[rigid-ion Morse (force field)] tetragonal CaTiO3: unit cell volume = 225.7 Å³, number of formula units Z = 4